First-principles data

Q: What does r²SCAN give for rhombohedral InVWO7 (space group R3, no. 146)?
A: The unit cell volume (hexagonal axes, Z = 3) is 574.5 Å³ and the volume per atom is 19.15 Å³.

Q: What does r²SCAN give for tetragonal La4Al (space group I4/m, no. 87)?
A: The volume of the conventional unit cell (10 atoms) is 317.9 Å³ and the volume per atom is 31.79 Å³.

Q: What does rVV10 give for orthorhombic Al2Te5 (space group Cmc2_1, no. 36)?
A: The unit cell volume is 941.8 Å³ and the number of atoms in the cell is 28.

Task: estimate the r²SCAN+D4 result for triclinic HfNbI5 (space group P-1, no. 2).
Answer: unit cell volume (14 atoms) 479.1 Å³

Task: estimate the r²SCAN+rVV10 result for tetragonal SrCl2 (space group P4/nmm, no. 129).
Answer: cell volume V 157.4 Å³ and number of atoms in the cell 6

Task: estimate the HSE result for orthorhombic Ga2TaSbO8 (space group Cmmm, no. 65).
Answer: volume of the unit cell 260.3 Å³ and number of atoms in the cell 24

Task: estimate the GGA-PBEsol result for Hf4N3O (space group Cmmm).
Answer: unit-cell volume 183.2 Å³, number of formula units Z 2 and volume per atom 11.45 Å³

Q: What does r²SCAN give for hexagonal Mn3Fe3BP2 (space group P-62m, no. 189)?
A: The unit-cell volume is 98.01 Å³ and the number of atoms in the cell is 9.

Task: estimate the GGA-PBEsol result for tetragonal LuYAl2O6 (space group P4/mmm, no. 123).
Answer: unit cell volume 98.60 Å³ and number of formula units Z 1

Task: estimate the HSE result for tetragonal CrIr2Ni9 (space group P4/mmm, no. 123) (remark: doubtful).
Answer: cell volume V 143.7 Å³ and number of atoms in the cell 12

Q: What does MS-B86bl give for NaBaAs (space group P-62m)?
A: The cell volume V (9 atoms) is 280.2 Å³.

Task: estimate the r²SCAN+rVV10 result for VO2F (space group P212121).
Answer: cell volume 188.8 Å³ and number of formula units Z 4